Simulation summary

Q: What does SevenNet-0 (machine-learned potential) give for erbium oxide fluoride [P4/nmm, #129]?
A: The cell volume V is 69.90 Å³ and the number of formula units Z is 2.

Q: What does GGA-PBEsol give for tetragonal lanthanum carbide [I4/mmm, #139]?
A: The cell volume V is 98.90 Å³, the number of atoms in the cell is 6 and the volume per atom is 16.48 Å³.

Q: What does PET-OMat-S (machine-learned potential) give for In4Al2NSb5 [Pm, #6]?
A: The cell volume V (Z = 1) is 363.8 Å³.

Q: What does r²SCAN give for Ba2CaB6O12 [R-3, #148]?
A: The cell volume V (hexagonal axes, 63 atoms) is 785.0 Å³.

Q: What does GGA-PBEsol give for AgSbTe [C2/m, #12]?
A: The cell volume V (12 atoms) is 320.4 Å³ and the volume per atom is 26.70 Å³.

Q: What does GGA-PBEsol give for NbRu2RhAl2 [P4mm, #99]?
A: The cell volume V (Z = 1) is 84.18 Å³.

Q: What does GGA-PBEsol give for zinc silicon nitride [P-6m2, #187]?
A: The cell volume V (Z = 1) is 45.67 Å³.

Q: What does MACE-MPA-0 (machine-learned potential) give for ScNbC2 [P4/mmm, #123]?
A: The cell volume V is 47.73 Å³, the number of formula units Z is 1 and the volume per atom is 11.93 Å³.